DFT results

When BaPt4CdB2 (I-42m, No. 121) is calculated with r2SCAN, the volume of the conventional unit cell is 327.5 Å³ and the number of atoms in the cell is 16. When Sc2Nb2AuCu (Cm, No. 8) is calculated with PET-OMAD-S (machine-learned potential), the conventional cell volume is 213.2 Å³ and the number of formula units Z is 2.